Computed values

[r2SCAN+rVV10 with HSE06 band edges] TiSrBaS4 (P21/m), vacancy on the S sublattice, Wyck. 2e, frac. coords 0.92 0.25 0.64, defect's lowest-energy growth limit (remark: further charges may be stable): formation energy with Fermi level in mid gap = 1.14 eV
[r2SCAN+U] PuBa2Rb3O6 (C2/m): field gradient Vzz (Ba) = 19.0 ×10²¹ V/m², field gradient's asymmetry (Ba) = 0.01, quadrupole coupling size (Ba) = 108 MHz, highest NQR line (Ba) = 54.1 MHz